First-principles data

DFT-r2SCAN gives Nb5Cr4Mn [#123] an energy above hull of 143 meV/atom, a cohesive energy of 4.80 eV/atom, a states at Fermi level of 0.78 per eV per atom, an unenhanced Sommerfeld coefficient of 18.5 mJ/(mol K²) and a density of 8.16 g/cm³. PBEsol+DMFT gives Zr6RuSe2 [#189] an electronic heat capacity coefficient γ of 15.552 mJ/(mol K²).